DFT results

formula & symmetry & case & method & result \\
\hline
Ta$_{2}$MoOs & Fm$\bar{3}$m & fixed Ta$_{2}$MoFe cell & r²SCAN & bulk modulus 353 GPa \\
TiMn$_{6}$Si$_{6}$ & P6/mmm & - & r²SCAN & 3d-projected local density of states at the Fermi level per eV per titanium atom 1.01; 3d-projected local density of states at the Fermi level per eV per manganese atom 0.35; 3p-projected local density of states at the Fermi level per eV per silicon atom 0.084 \\
AlTi$_{2}$O$_{5}$ & Cmcm & - & G0W0 from HSE06 & minimum spin-conserving direct band gap (HSE06+G0W0) 1.01 eV; CBM spin splitting ΔE$_{CBM}$ (G₀W₀/HSE06) 0.28 eV; exchange splitting of the valence band maximum from G0W0 on top of HSE06 4.19 eV \\
Mo3WSe8 & P-6m2 & - & HSE06+D3(BJ) & theoretical minimum direct energy gap 1.737 eV \\